When orthorhombic Cu₂HgSnSe₄ [Pmn2₁, #31] (at 300 kelvin) is calculated with r2SCAN+rVV10, the heat-carrier mean free path (median) is 85 nm, the median heat-carrier speed is 1.6 km/s and the median lifetime of heat-carrying phonons is 42 ps.
When orthorhombic Ca₃In₂As₄ [Pnnm, #58] (at 300 kelvin) is calculated with r2SCAN+rVV10, the heat-carrier mean free path (median) is 23 nm, the median heat-carrier speed is 2.3 km/s and the median lifetime of heat-carrying phonons is 9.3 ps.
We ran DFT-r2SCAN on SrB4S7 [Pmn21] (at 600 K) and found that its heat-carrier mean free path (median) is 4.3 nm, its median heat-carrier speed is 2.7 km/s and its median lifetime of heat-carrying phonons is 1.8 ps.
We ran DFT-r2SCAN on wolframite-type scandium tantalate (at 300 kelvin) and found that its heat-carrier mean free path (median) is 42 nm, its median heat-carrier speed is 2.9 km/s and its median lifetime of heat-carrying phonons is 13 ps.
When NaLiNi(PO4)F [P21/c] (at 600 K) is calculated with r2SCAN+U, the heat-carrier mean free path (median) is 6.4 nm, the median heat-carrier speed is 3.3 km/s and the median lifetime of heat-carrying phonons is 1.8 ps.
We ran r2SCAN+rVV10 on orthorhombic BaAl₂Se₄ [Cccm, #66] (at 300 kelvin) and found that its heat-carrier mean free path (median) is 20 nm, its median heat-carrier speed is 1.8 km/s and its median lifetime of heat-carrying phonons is 12 ps.
When Ca6HfO8 [Fm-3m] (at 600 K) is calculated with DFT-r2SCAN, the heat-carrier mean free path (median) is 22 nm, the median heat-carrier speed is 3.8 km/s and the median lifetime of heat-carrying phonons is 5.1 ps.
We ran DFT-r2SCAN on orthorhombic BaCu(CO₃)F₂ [Pbcm, #57] (at 300 kelvin) and found that its heat-carrier mean free path (median) is 15 nm, its median heat-carrier speed is 2.4 km/s and its median lifetime of heat-carrying phonons is 4.7 ps.
We ran DFT-r2SCAN on monoclinic Ca₂FeN₂ [C2/m, #12] (at 300 kelvin) and found that its heat-carrier mean free path (median) is 39 nm, its median heat-carrier speed is 3.5 km/s and its median lifetime of heat-carrying phonons is 10 ps.
We ran DFT-r2SCAN on monoclinic Sr₂PtRuO₆ [C2/m, #12] (at 300 kelvin) and found that its heat-carrier mean free path (median) is 42 nm, its median heat-carrier speed is 3.0 km/s and its median lifetime of heat-carrying phonons is 12 ps.
We ran DFT-r2SCAN on orthorhombic ZnSiN2 [Pna21] (at 600 K) and found that its heat-carrier mean free path (median) is 240 nm, its median heat-carrier speed is 4.7 km/s and its median lifetime of heat-carrying phonons is 42 ps.
We ran r2SCAN+rVV10 on PbThI6 [P-31c] (at 300 K) and found that its heat-carrier mean free path (median) is 7.6 nm, its median heat-carrier speed is 0.99 km/s and its median lifetime of heat-carrying phonons is 7.8 ps.
We ran r2SCAN+rVV10 on La4N2Te3 [Pnma] (at 300 K) and found that its heat-carrier mean free path (median) is 20 nm, its median heat-carrier speed is 1.9 km/s and its median lifetime of heat-carrying phonons is 10 ps.
When rhombohedral AlCrF₆ [R3̄, #148] (at 300 kelvin) is calculated with r2SCAN+U, the heat-carrier mean free path (median) is 29 nm, the median heat-carrier speed is 3.6 km/s and the median lifetime of heat-carrying phonons is 6.9 ps.
We ran DFT-r2SCAN on BaB4O7 [Pmn21] (at 600 K) and found that its heat-carrier mean free path (median) is 34 nm, its median heat-carrier speed is 3.7 km/s and its median lifetime of heat-carrying phonons is 9.2 ps.
When cubic Cu₃CrSe₄ [P4̄3m, #215] (at 300 kelvin) is calculated with DFT-r2SCAN, the heat-carrier mean free path (median) is 93 nm, the median heat-carrier speed is 1.6 km/s and the median lifetime of heat-carrying phonons is 58 ps.